Calculated properties

Calculations on Pb₃GeS₄ (space group #166) (constrained to the Pb₃SnS₄ lattice) with PBEsol yield a theoretical band gap Eg of 0.19 eV.

Calculations on WZrS₂Se₂ (space group #156) with rVV10 yield a theoretical band gap Eg of 0.00 eV.